compound; space group; functional; remark; total spin moment per formula unit [μB]
tetragonal ZrCrAu₈; P4/m; GGA-PBEsol; another spin order may be lower; 3.38